Computed values

W2B in No. 140, partner: MgO(001); r²SCAN; adhesion energy per unit area on MgO(001) from r2SCAN DFT 0.56 J/m2